DFT results

| compound | symmetry | functional | result |
|---|---|---|---|
| BaCuScTeSe$_2$ | Cmcm | r²SCAN+rVV10 | m$_e$* along a 0.39 mₑ; m$_e$* along c 1.3 mₑ; effective electron mass in the b direction 1.7 mₑ |
| Li$_4$MnSi$_2$O$_7$ | Cc | r²SCAN+U | effective electron mass in the b direction 0.52 mₑ; effective mass of electrons at an angle of 9° to the normal of the (100) plane 0.54 mₑ; electron effective mass at 9° from the c axis 0.58 mₑ |
| AgZnF$_6$ | R-3 | r2SCAN | effective mass of electrons in the (001) plane 4.1 mₑ; m$_e$* along c 2.4 mₑ |
| BiAsO$_3$ | P2$_1$/m | r²SCAN+rVV10 | electron effective mass along a direction 7° from [100] 0.40 mₑ; conduction-band effective mass at 7° from the normal to the (001) plane 0.69 mₑ; effective electron mass in the b direction 1.5 mₑ |
| ordered K$_{1.5}$Na$_{0.5}$AgAs | Pm | r²SCAN+rVV10 | effective electron mass in the b direction 0.18 mₑ; conduction-band effective mass at 5° from the normal to the (001) plane 0.55 mₑ; electron effective mass along a direction 5° from [100] 0.61 mₑ |
| BaInCl3 | P21/m | r²SCAN+rVV10 | effective electron mass in the b direction 1.3 mₑ; effective mass of electrons at an angle of 3° to [10−1] 1.7 mₑ; effective mass of electrons at an angle of 8° to [101] 4.9 mₑ |
| C$_{20}$H$_{18}$N$_4$NiO$_6$ | P-1 | r²SCAN+rVV10 | effective mass of electrons at an angle of 9° to [110] 6.5 mₑ; conduction-band effective mass at 9° from the normal to the (001) plane 16 mₑ |
| C15H13N5O2 | Pc | r²SCAN+rVV10 | effective electron mass in the b direction 2.0 mₑ; m$_e$* along a 8.2 mₑ |
| Ca2TeS | P63/mmc | r²SCAN+rVV10 | effective mass of electrons in the (001) plane 0.44 mₑ; m$_e$* along c 0.62 mₑ |
| LiV$_3$Co$_4$Sb$_4$ | I-42m | r2SCAN | effective mass of electrons in the (001) plane 1.2 mₑ; m$_e$* along c 0.73 mₑ |
| C$_{12}$H$_{10}$Cl$_2$N$_2$ | P2$_1$/c | r²SCAN+rVV10 | conduction-band effective mass at 2° from the normal to the (001) plane 2.3 mₑ; effective electron mass in the b direction 5.4 mₑ; electron effective mass along a direction 2° from [100] 14 mₑ |